r2SCAN predicts that HfTa2Ir9 (space group P4/mmm) has an interband ε2 (0.5 eV) of 22, an interband ε2 (0.75 eV) of 22, an interband ε2 (1 eV) of 22, an interband ε2 (1.25 eV) of 40, an interband ε2 (1.5 eV) of 25 and an interband ε2 (2 eV) of 21.

r2SCAN gives In5 Pd1 Rh4 (space group #123) an interband ε2 (3 eV) of 9.4 and an interband ε2 (5 eV) of 9.0.